O10RbV4 (001) surface [C2/m] by PET-MAD, on structures that it relaxed and DFT didn't (remark: on (001), next to O and V) -> barrier to splitting gaseous H2 by a learned potential, which relaxed the structures 1.75 eV, transition-state energy for splitting H2 by a learned potential, which relaxed the structures 1.75 eV, energy of H2's fragments side by side by a learned potential, which relaxed the structures 1.52 eV